Calculated properties

DFT (r2SCAN) run on RbCaH3 in Pm-3m finished: magnetization M = 0.00 μB/atom
DFT (r2SCAN) run on Ag2K2GeS4 in Fddd, orthorhombic, evaluated at temperature T = 300 K finished: frequency ω at which the normalized cumulative κ_L reaches 50% = 28 cm⁻¹, frequency ω at which the normalized cumulative κ_L reaches 90% = 258 cm⁻¹
DFT (r2SCAN) run on Fe2La3 in C2/m, monoclinic (remark: metallic, and in good metals electrons carry most of the heat) finished: B/G = 2.50, speed of longitudinal sound waves = 2.71 km s⁻¹, shear-wave speed c_s = 1.38 km s⁻¹, mean acoustic wave velocity = 1.55 km s⁻¹, θ_D = 152 K, minimum lattice thermal conductivity κ_min = 0.33 W/m-K
DFT (r2SCAN) run on CaCu2AlSi in Imm2 finished: CIELAB lightness L* = 76, a* value = 1, b* coordinate in CIELAB colour space = 1, CIELAB chroma C* = 1